Computed values

DFT (r2SCAN) predicts that IrPdB (Fdd2) has a L* value of 76, a CIE a* of 1, a b* coordinate in CIELAB colour space of 1 and a CIE 1976 a,b chroma of 1.

r2SCAN+rVV10 gives inverse perovskite Ba3PbO (Pm-3m) a L* value of 70, a CIE a* of -3, a b* coordinate in CIELAB colour space of 8 and a CIE 1976 a,b chroma of 8.

DFT (r2SCAN) predicts that RhIrZnSn (F-43m) has a L* value of 75, a CIE a* of -4, a b* coordinate in CIELAB colour space of 4 and a CIE 1976 a,b chroma of 6.

DFT (r2SCAN) gives Zr3RhAu2Zn3 (P-62m) a L* value of 78, a CIE a* of -2, a b* coordinate in CIELAB colour space of 2 and a CIE 1976 a,b chroma of 3.

DFT (r2SCAN) predicts that Ca2Rh5InSi2 (P4/mbm) has a L* value of 78, a CIE a* of 2, a b* coordinate in CIELAB colour space of 8 and a CIE 1976 a,b chroma of 8.

DFT (r2SCAN) gives Rh2Al (Pnma) a L* value of 85, a CIE a* of -3, a b* coordinate in CIELAB colour space of 4 and a CIE 1976 a,b chroma of 6.

DFT (r2SCAN) gives YbAc2Mg (Fm-3m) a L* value of 80, a CIE a* of -1, a b* coordinate in CIELAB colour space of -8 and a CIE 1976 a,b chroma of 8.

DFT (r2SCAN) gives Ir3Te4Se2 (C2/m) a L* value of 75, a CIE a* of 0.00, a b* coordinate in CIELAB colour space of -2 and a CIE 1976 a,b chroma of 2.

DFT (r2SCAN) gives CaYCuZn (P4mm) a L* value of 71, a CIE a* of 5, a b* coordinate in CIELAB colour space of 3 and a CIE 1976 a,b chroma of 6.

r2SCAN+rVV10 gives CaGa2Sb2 (P63/mmc) a L* value of 75, a CIE a* of -1, a b* coordinate in CIELAB colour space of -6 and a CIE 1976 a,b chroma of 6.

DFT (r2SCAN) predicts that Sr2Ir3CuSb4 (P-4m2) has a L* value of 71, a CIE a* of 5, a b* coordinate in CIELAB colour space of 7 and a CIE 1976 a,b chroma of 9.

DFT (r2SCAN) gives Y2CuAs2 (P6_3/mmc) a L* value of 74, a CIE a* of -3, a b* coordinate in CIELAB colour space of 11 and a CIE 1976 a,b chroma of 11.

DFT (r2SCAN) gives TiNi6Pd (P4/mmm) a L* value of 85, a CIE a* of 0.00, a b* coordinate in CIELAB colour space of 1 and a CIE 1976 a,b chroma of 1.

DFT (r2SCAN) gives Sr2Pt2Au (C2/c) a L* value of 73, a CIE a* of 0.00, a b* coordinate in CIELAB colour space of 3 and a CIE 1976 a,b chroma of 3.

DFT (r2SCAN) predicts that CuZnAl (P21/m) has a L* value of 88, a CIE a* of 0.00, a b* coordinate in CIELAB colour space of -3 and a CIE 1976 a,b chroma of 4.

r2SCAN+rVV10 predicts that BaNi4Bi12 (Im-3) has a L* value of 82, a CIE a* of 4, a b* coordinate in CIELAB colour space of 0.00 and a CIE 1976 a,b chroma of 4.

DFT (r2SCAN) gives Ta8Mn (I4/mmm) a L* value of 76, a CIE a* of 3, a b* coordinate in CIELAB colour space of 2 and a CIE 1976 a,b chroma of 4.

DFT (r2SCAN) predicts that Ag5In (Cmmm) has a L* value of 92, a CIE a* of 2, a b* coordinate in CIELAB colour space of 9 and a CIE 1976 a,b chroma of 9.

DFT (r2SCAN) gives Rh5Ir4 (I4/mmm) a L* value of 92, a CIE a* of -1, a b* coordinate in CIELAB colour space of 2 and a CIE 1976 a,b chroma of 2.

DFT (r2SCAN) predicts that MgZr2N (R3m) has a L* value of 75, a CIE a* of -3, a b* coordinate in CIELAB colour space of 4 and a CIE 1976 a,b chroma of 5.

DFT (r2SCAN) gives YMg3Cu (Cmmm) a L* value of 86, a CIE a* of 0.00, a b* coordinate in CIELAB colour space of 6 and a CIE 1976 a,b chroma of 6.

DFT (r2SCAN) gives La3ZnSn (C2/m) a L* value of 80, a CIE a* of -1, a b* coordinate in CIELAB colour space of 2 and a CIE 1976 a,b chroma of 2.

r2SCAN+rVV10 gives Ca2La4As3N2 (I4/mmm) a L* value of 62, a CIE a* of 2, a b* coordinate in CIELAB colour space of -5 and a CIE 1976 a,b chroma of 6.

DFT (r2SCAN) gives IrPdGe2 (P2_1/m) a L* value of 74, a CIE a* of -3, a b* coordinate in CIELAB colour space of 0.00 and a CIE 1976 a,b chroma of 3.

DFT (r2SCAN) gives Sc2CoNiAl (Imm2) a L* value of 80, a CIE a* of -2, a b* coordinate in CIELAB colour space of 4 and a CIE 1976 a,b chroma of 5.

DFT (r2SCAN) gives Co3Ir (Cmmm) a L* value of 83, a CIE a* of 0.00, a b* coordinate in CIELAB colour space of 4 and a CIE 1976 a,b chroma of 4.

DFT (r2SCAN) gives YPt5 (P6/mmm) a L* value of 84, a CIE a* of -2, a b* coordinate in CIELAB colour space of 5 and a CIE 1976 a,b chroma of 5.

DFT (r2SCAN) gives Y7Rh2S2 (Imm2) a L* value of 70, a CIE a* of 5, a b* coordinate in CIELAB colour space of 5 and a CIE 1976 a,b chroma of 7.

DFT (r2SCAN) gives ZrPd8Zn2 (C2/m) a L* value of 81, a CIE a* of 1, a b* coordinate in CIELAB colour space of 0.00 and a CIE 1976 a,b chroma of 1.

DFT (r2SCAN) predicts that NiCu3 (Cmmm) has a L* value of 85, a CIE a* of 1, a b* coordinate in CIELAB colour space of 4 and a CIE 1976 a,b chroma of 4.

DFT (r2SCAN) predicts that La2NF (R-3m) has a L* value of 82, a CIE a* of -9, a b* coordinate in CIELAB colour space of 49 and a CIE 1976 a,b chroma of 50.

DFT (r2SCAN) predicts that Ca2PtAg (Fm-3m) has a L* value of 83, a CIE a* of 0.00, a b* coordinate in CIELAB colour space of 19 and a CIE 1976 a,b chroma of 19.